First-principles data

At the r2SCAN with HSE06 band edges level, F on S's site in Cu2CdSnSe2S2 [Fmm2] (in the growth that favours it most) (remark: further charges may be stable) shows an E_f(q = +1, E_F = E_VBM) of 0.55 eV and an E_f(q = -1, E_F = E_VBM) of 2.16 eV.

At the r2SCAN+rVV10 with HSE06 band edges level, a vacant Se site in ordered Mg0.5Cd0.5Se [P-4m2, No. 115] (at the chemical potential limit most favorable to the defect) (remark: further charges may be stable) shows an E_f(q = +2, E_F = E_VBM) of -0.52 eV, an E_f(q = +1, E_F = E_VBM) of 1.10 eV and an E_f(q = 0, E_F = E_VBM) of 1.94 eV.